DFT results

Crystal  Symmetry  Theory  Result
Y6In5Ga  Cmmm  DFT-r2SCAN  nearest-neighbour Y–Ga distance 3.16 Å; nearest-neighbour Y–In distance 3.18 Å
V2Mn4Al3C3  C2/c  DFT-r2SCAN  nearest-neighbour V–C distance 1.96 Å; nearest-neighbour Mn–C distance 2.01 Å; nearest-neighbour Mn–Al distance 2.65 Å
Cs3DyF6  C2/m  DFT-r2SCAN  nearest-neighbour Dy–F distance 2.18 Å; nearest-neighbour Cs–F distance 2.90 Å
cubic PaZnF₆  Fm3̄m  DFT-r2SCAN  nearest-neighbour Zn–F distance 2.02 Å; nearest-neighbour Pa–F distance 2.20 Å
hexagonal Pt₃Nb₅O  P6₃/mcm  DFT-r2SCAN  nearest-neighbour Nb–O distance 2.27 Å; shortest Nb–Nb bond length 2.52 Å; nearest-neighbour Nb–Pt distance 2.74 Å
rhombohedral Au₂Nb₃Ti₃  R32  DFT-r2SCAN  nearest-neighbour Ti–Nb distance 2.57 Å; nearest-neighbour Ti–Au distance 2.83 Å
MnSnTeO6  P-31c  r2SCAN+U  nearest-neighbour Te–O distance 1.94 Å; nearest-neighbour Sn–O distance 2.07 Å; nearest-neighbour Mn–O distance 2.25 Å
orthorhombic CuRhGe₂  Pmc2₁  DFT-r2SCAN  nearest-neighbour Rh–Ge distance 2.42 Å; nearest-neighbour Cu–Ge distance 2.46 Å
rhombohedral Al₁₂Ga₆Zn  R3̄  DFT-r2SCAN  shortest Ga–Ga bond length 2.65 Å; nearest-neighbour Ga–Al distance 2.66 Å; nearest-neighbour Zn–Al distance 2.68 Å
LaAuIn  Imm2  DFT-r2SCAN  nearest-neighbour Au–In distance 2.80 Å; nearest-neighbour La–Au distance 3.30 Å; nearest-neighbour La–In distance 3.31 Å
monoclinic PdSe₆Cl₂  P2₁/c  r2SCAN+rVV10  nearest-neighbour Pd–Cl distance 2.31 Å; shortest Se–Se bond length 2.33 Å
monoclinic TiCoI₆  C2/m  r2SCAN+U+rVV10  nearest-neighbour Ti–I distance 2.75 Å; nearest-neighbour Co–I distance 2.78 Å
tetragonal MnNdSbO  P4/nmm  DFT-r2SCAN  nearest-neighbour Nd–O distance 2.37 Å; nearest-neighbour Mn–Sb distance 2.72 Å
Rb2KInF6  Fm-3m  DFT-r2SCAN  nearest-neighbour In–F distance 2.07 Å; nearest-neighbour K–F distance 2.49 Å; nearest-neighbour Rb–F distance 3.23 Å
orthorhombic CuHoCaSe₂S  Cmcm  DFT-r2SCAN  nearest-neighbour Cu–S distance 2.37 Å; nearest-neighbour Cu–Se distance 2.44 Å; nearest-neighbour Ho–S distance 2.76 Å; nearest-neighbour Ca–S distance 2.89 Å
4H-gallium selenide  -  r2SCAN+rVV10  shortest Ga–Ga bond length 2.43 Å; nearest-neighbour Ga–Se distance 2.46 Å
triclinic C₁₁H₁₄N₄O₂  P1  r2SCAN+rVV10  nearest-neighbour H–N distance 1.02 Å; nearest-neighbour C–H distance 1.07 Å; nearest-neighbour C–N distance 1.34 Å; nearest-neighbour C–O distance 1.42 Å
trigonal ScKGeCl₆  P3̄1c  r2SCAN+rVV10  nearest-neighbour Sc–Cl distance 2.49 Å; nearest-neighbour Ge–Cl distance 2.65 Å; nearest-neighbour K–Cl distance 3.08 Å
triclinic CoMg₄O₅  P1̄  r2SCAN+U  nearest-neighbour Mg–O distance 2.08 Å; nearest-neighbour Co–O distance 2.13 Å
Sr2Ni3CuGe2  P3m1  DFT-r2SCAN  nearest-neighbour Ni–Ge distance 2.38 Å; nearest-neighbour Cu–Ge distance 2.44 Å; nearest-neighbour Sr–Ni distance 2.91 Å
tetragonal Ga₉InZn₂  I4₁/amd  DFT-r2SCAN  nearest-neighbour Zn–Ga distance 2.57 Å; nearest-neighbour In–Ga distance 3.36 Å
orthorhombic NH₄BH₄  Pma2  r2SCAN+rVV10  nearest-neighbour N–H distance 1.03 Å; nearest-neighbour H–B distance 1.22 Å
orthorhombic HfCuRbTeS₂  Cmcm  r2SCAN+rVV10  nearest-neighbour Cu–S distance 2.27 Å; nearest-neighbour Cu–Te distance 2.58 Å; nearest-neighbour Hf–S distance 2.58 Å; nearest-neighbour Rb–S distance 3.31 Å
VSbS3  Pnma  r2SCAN+rVV10  nearest-neighbour V–S distance 2.29 Å; nearest-neighbour Sb–S distance 2.51 Å